First-principles data

orthorhombic MgHf$_3$In$_4$ intermetallic in Pmna by r2SCAN => unit-cell volume 343.4 Å³, number of formula units Z 2
orthorhombic Hf$_2$ZrGeO$_8$ in Amm2 by MACE-MPA-0 (machine-learned potential) => cell volume V 270.5 Å³, number of formula units Z 2